Calculated properties

AlGeP (space group P3m1) was studied in r²SCAN, where its ordinary refractive index equals 3.156 and its refractive index for light polarized along the c axis equals 3.077. Within r2SCAN+SOC, ordered Ni₇Ga₀.₅Al₀.₅ (space group P4/mmm) is found to have a spin magnetization of 0.57 T. A neutral interstitial oxygen atom in HfTiGe (space group P4/nmm) (24-atom supercell, referenced to the pure elements) was studied in HSE06 (remark: doubtful: it includes the strain energy of another functional's geometry), where its ΔE_f equals -4.41 eV. BaFe₄O₇ (space group P6₃/m) was studied in r2SCAN+U shifted to the HSE06 gap, where its n(E ⊥ c) at 589 nm equals 2.20 and its n (E ∥ c, λ = 589 nm) equals 2.15. In₂(N₂H₆)F₈·2H₂O (space group P1̄) was studied in r2SCAN+rVV10 shifted to the HSE06 gap, where its lowest photon energy with direct absorption coefficient α_dir ≥ 1 μm⁻¹ equals 7.44 eV, its calculated absorption onset energy minus bandgap equals 0.24 eV, its lowest photon energy with direct absorption coefficient α_dir ≥ 10 μm⁻¹ equals 8.04 eV, its coefficient of direct absorption for 589 nm light equals 0.00 per μm and its maximum theoretical PV efficiency for a 0.5-micrometer-thick absorber (direct absorption only) equals 0.0 %. Within r²SCAN, Sc2BiSe (space group R-3m) is found to have a DOS at the Fermi level (SOC included) of 0.53 per eV per atom. Within r2SCAN+rVV10, C₁₆H₁₇NO₃ (space group P1̄) is found to have a N 2p orbital occupancy per atom of 3.8 and an occupied N 2p band centre relative to the VBM of -4.98 eV. YPd (space group Cmcm) was studied in SevenNet-l3i5 (machine-learned potential), where its min. optical phonon freq. at Γ (imag. as negative) equals 76.70 cm^-1. Ga₂AlNAs₂ (space group Cm) was studied in HSE06, where its volume equals 18.2 Å3/atom. La₈FeAg₂ (space group C2/m) was studied in r²SCAN, where its magnetization equals 0.086 T and its spin polarization at E_F equals -10 %. La₂NCl (space group R3̄m) was studied in r²SCAN, where its Cl 3p orbital occupancy per atom equals 5.3 and its occupied Cl 3p band centre relative to E_F equals -7.05 eV. Sc₂Rh₆P (space group Fm3̄m) was studied in r²SCAN, where its Drude plasma frequency equals 4.18 eV, its r.m.s. Fermi speed equals 3.53 ×10⁵ m/s and its bulk resistivity × electron mean free path equals 10.6 ×10⁻¹⁶ Ω m².